DFT (r2SCAN) run on ZrAuAl [F-43m] finished: net magnetic moment μ = 0.00 Bohr magnetons per atom
SOGGA run on CoAu2CuBi2 [C2/m] finished: net magnetic moment μ = 0.00 Bohr magnetons per atom
r²SCAN+rVV10 run on PtC2N2H8Cl2 [P-1] finished: cohesive energy including spin-orbit coupling = 3.86 eV atom⁻¹
r²SCAN+SOC run on MgHfZrPd [P4mm], Ta(Hf) center, substitution level 1/8 finished: electronic density of states near the Fermi level (within about 0.4 eV) = 0.551 states/eV per atom
r²SCAN with HSE06 band edges run on amorphous ZrO2 covered by largely disordered PbRu, with 4.5 O/nm² at the interface (remark: a learned potential made the glass; doubtful) finished: Schottky barrier Φ_p = 3.285 eV
PBEsol+DMFT at 600 K with a fixed double counting run on Mn2TiSi [Fm-3m], double counting: fixed, bands: pbesol, kelvin: 600 finished: percentage of magnetic-ion-derived states at the poorer edge of the DMFT gap E_g, reported as 0 if E_g is zero or set by a wide band = 0.00 %
r²SCAN+rVV10 run on InxSb1−xP (x = 0.873) [F-43m], randomly substituted solid solution finished: average In–P bond length = 2.56 angstrom, average Sb–P bond length = 2.66 angstrom
MACE-MPA-0 (machine-learned potential) run on UIrGa5 [P4/mmm], Si(Ga) center (12-fold site), substitution level 1/20 finished: substitution energy E_sub = 0.20 eV
DFT (r2SCAN) run on La2Ni9Si [Cmmm] finished: d_NN(Ni–Si) = 2.38 angstrom, Ni–Ni nearest-neighbor distance = 2.40 angstrom, d_NN(La–Ni) = 2.84 angstrom
SCAN+rVV10 run on ScBiS3 [R3c], -1% biaxial strain in the (0001) plane finished: electron band mass = 0.68 m_e
DFT (r2SCAN) run on Fe2SiO4 [Pnma] finished: local spin moment on Fe = 3.42 μ_B [experiment: ordered moment 3.9 μB (olivine, for Fe, Fe II site, neutron diffraction)]
r²SCAN+U+rVV10 run on Rb3TiCl6 [C2/c] finished: N_v at 300 K = 5.6e+20 cm⁻³, energy separation to the next valence band of the same spin = 0.00 eV, splitting between the highest spin-up and highest spin-down valence states = 1.67 eV
PBEsol, harmonic run on elpasolite Cs2NaBiF6, element: F finished: one-dimensional root mean square displacement of fluorine atoms at 298 K (PBEsol) = 0.199 angstrom
DFT (r2SCAN) run on CeMg2P2 [P-3m1] finished: d_NN(Mg–P) = 2.56 angstrom, d_NN(Ce–P) = 3.05 angstrom
DFT (PBEsol) run on Ga3AlAs3Sb [R3m], [0001]–[1-100] shear strain: +1.2% finished: wavenumber of the lowest-lying optical phonon at the Brillouin zone centre (negative if imaginary) = 40.48 cm^-1
DFT (r2SCAN) run on Sc5ZrCo6 [Cmmm] finished: n(Sc 3d) per atom summed over filled states = 2.0, normalized first moment of the occupied Sc 3d projected density of states about E_F = -1.71 eV, n(Zr 4d) per atom summed over filled states = 3.3, normalized first moment of the occupied Zr 4d projected density of states about E_F = -2.18 eV, n(Co 3d) per atom summed over filled states = 7.9, normalized first moment of the occupied Co 3d projected density of states about E_F = -1.70 eV